yttrium aluminum silicide (YAlSi) (No. 63)
functional: DFT (r2SCAN)
phonon cutoff energy: 43 meV